Computed values

At the r²SCANh level, beta-magnesium molybdate (C2/m, monoclinic) shows a conventional cell volume of 637.4 Å³ and a number of atoms in the cell of 48.
At the r²SCAN+rVV10 level, PbPt2Te3 (P-3m1, trigonal) shows a cell volume of 309.0 Å³ and a number of formula units Z of 2.
According to r2SCAN, RbIn4 (I4/mmm, tetragonal) has a cell volume V (10 atoms) of 309.8 Å³ and a volume per atom of 30.98 Å³.
According to PBEsol, CaIrIn2 (Cmcm) has a volume of the conventional unit cell of 349.9 Å³ and a number of formula units Z of 4.
At the GFN1-xTB (tight binding) level, Al5PAs4 (I-4m2) shows a conventional cell volume of 431.8 Å³ and a number of atoms in the cell of 20.
At the r2SCAN level, RuIr2ZnGa2Ge2 (Pnna, orthorhombic) shows a volume of the conventional unit cell of 480.6 Å³ and a number of atoms in the cell of 32.
At the PET-MAD-S 1.6 (machine-learned potential) level, AlPbO3 (P-31m) shows a unit cell volume of 150.2 Å³ and a number of atoms in the cell of 10.
According to LDA, Co2N (Pnnm) has a cell volume V (Z = 2) of 51.67 Å³ and a volume per atom of 8.612 Å³.
According to r2SCAN, Sc2Mo7C9 (P-6m2, hexagonal) has a volume of the conventional unit cell of 191.5 Å³ and a number of atoms in the cell of 18.
According to MACE-MPA-0 (machine-learned potential), W3MoSi8 (Cmmm) has a unit cell volume of 324.5 Å³, a number of atoms in the cell of 24 and a volume per atom of 13.52 Å³.
At the r²SCAN+U level, CaScCr2O8 (I-4m2, tetragonal) shows a conventional cell volume (24 atoms) of 297.1 Å³.
At the PBEsol level, Cd4S3Se (P3m1, trigonal) shows a unit cell volume of 205.1 Å³ and a number of formula units Z of 1.
At the r2SCAN level, SnSc2Se4 (I-4m2, tetragonal) shows a volume of the unit cell (Z = 2) of 355.1 Å³.
According to rev-vdW-DF2, ZrCl4 (zirconium chloride) (P2/c, monoclinic) has a cell volume (10 atoms) of 274.8 Å³ and a volume per atom of 27.48 Å³.
According to GFN1-xTB (tight binding), In4GaP4Sb (R3m, rhombohedral) has a unit cell volume (hexagonal axes, 30 atoms) of 805.1 Å³.
According to r2SCAN, ZrCo2 (Fd-3m, cubic) has a volume of the unit cell (Z = 8) of 319.8 Å³ and a volume per atom of 13.33 Å³.